Calculated properties

We ran r²SCAN+rVV10 on amorphous Zr37La36Hf27 oxynitride with 10% N (remark: a learned potential made the glass) and found that its Cahill-Pohl minimum thermal conductivity at 300 K is 0.84 W/(m K), its Cahill-Pohl minimum thermal conductivity at high temperature is 0.93 W/(m K), its longitudinal speed of sound is 4.88 km/s and its transverse speed of sound is 2.49 km/s.
We ran r²SCAN+rVV10 on amorphous silicon strontium oxide (Si0.85Sr0.15O1.85) (remark: a learned potential made the glass) and found that its Cahill-Pohl minimum thermal conductivity at 300 K is 0.95 W/(m K), its Cahill-Pohl minimum thermal conductivity at high temperature is 1.1 W/(m K), its longitudinal speed of sound is 5.31 km/s and its transverse speed of sound is 3.08 km/s.